DFT results

ScRu₄Sn₆ (I4̄2m) by PET-OMAD-S (machine-learned potential) → elastic constant C44 65.00 GPa, Voigt-Reuss-Hill Poisson ratio ν_VRH 0.300, aggregate compressional wave velocity VP 4.966 km/s, polycrystalline shear wave velocity 2.656 km/s, Debye temperature from elastic constants 323.7 K
Rb₂Sc₂US₆ (C2/m) by hybrid DFT (HSE06) → calculated electronic band gap 2.63 eV
Zr₄NbRh₃ (P4/mmm) by DFT (r2SCAN) → ε2^inter(0.5 eV) 94, ε2^inter(0.75 eV) 64, ε2^inter(1 eV) 48, ε2^inter(1.25 eV) 34, ε2^inter(1.5 eV) 29, ε2^inter(2 eV) 20
C₆H₅FN₂ (P1̄), P = 1.5 GPa by r2SCANh → calculated electronic band gap 4.34 eV
Sc6GeS5 (C2/m) by DFT (r2SCAN) → density of states N(E) averaged over approximately EF ± 0.4 eV 0.438 states/eV per atom, Hill-averaged shear modulus GH 61.68 GPa, VRH Young's modulus 153.2 GPa, Voigt-Reuss-Hill Poisson ratio ν_VRH 0.242, aggregate compressional wave velocity VP 6.894 km/s, polycrystalline shear wave velocity 4.024 km/s
wurtzite-stannite Cu₂HgGeS₄ (Pmn2₁), sulfur-site vacancy, Wyck. 2a, frac. coords. 0 0.34 0.09, most defect-favoring growth limit by r2SCAN with HSE06 band edges → formation energy E_f of the defect with charge 0 for a Fermi level at the top of the valence band 1.02 eV, formation energy E_f of the defect with charge -1 for a Fermi level at the top of the valence band 2.03 eV, formation energy E_f of the defect with charge -2 for a Fermi level at the top of the valence band 3.43 eV
La₄PdPt₃Si₄ (C2), under biaxial strain of +2% in the (001) plane by PET-OMat-S (machine-learned potential) → volume 22.7 A^3/atom
Pt3Sn2Ge2 (C2/m) by DFT (r2SCAN) → principal component of the electric field gradient at the tin site -9.29 ×10²¹ V/m², asymmetry parameter of the electric field gradient at Sn 0.40, principal component of the electric field gradient at the germanium site 14.1 ×10²¹ V/m², asymmetry parameter of the electric field gradient at Ge 0.01, magnitude of the Ge quadrupole coupling constant 67.0 MHz, highest-frequency Ge NQR line 11.2 MHz
R-3m KPrO2(0001) on Fm-3m CdF2(111) by r2SCAN+rVV10 → interfacial work of separation 0.395 J m-2, smallest cross-interface atomic separation 2.85 angstrom, interface dipole -2.26 eV
Li₃Ba₂NbN₄ (C2/c) by DFT (r2SCAN) → ε(0) 18.2
GeF₂(011) deposited on RbHgF₃(100) by r2SCAN+rVV10 → interfacial work of separation 1.13 J m-2, smallest cross-interface atomic separation 1.75 angstrom, interface dipole 0.57 eV
AuNiSb2 (P-3m1) by DFT (r2SCAN) → formation energy -0.13 eV atom⁻¹